DFT (r2SCAN) predicts that SrLaY2Ru [P4/mmm, no. 123] has a shear modulus of 20.5 GPa, a Young's modulus of elasticity of 52.9 GPa, a Poisson's ratio (μ) of 0.29, a calculated density of 4.84 g cm⁻³, a bulk modulus (K) of 42.3 GPa and an A^U of 0.06.